## AuScGe [F-43m, #216], +1.6% uniaxial strain along [111]
HSE results
calculated band gap: 0.43 eV

## AlW4Zr [P4/nmm, #129]
r²SCAN results
calculated band gap: 0.00 eV

## PbSnSr2Si [Pm, #6], +2.4% biaxial strain in the (010) plane
HSE results
calculated band gap: 0.00 eV

## Nb2MgO4 [Pbcm, #57]
GW (G₀W₀@r²SCAN) results
calculated band gap: 2.10 eV